With r2SCAN, we obtain for Sc4As3Te [Cmmm] an e-ph coupling constant of 0.175 and a mean free path le of conduction electrons at 300 K of 13.14 nm.
With r2SCAN, we obtain for La2NiGe3 [Pmm2] an e-ph coupling constant of 0.407 and a mean free path le of conduction electrons at 300 K of 4.460 nm.
Calculations on VW [#221] with r2SCAN yield an e-ph coupling constant of 0.580 and a mean free path le of conduction electrons at 300 K of 8.543 nm.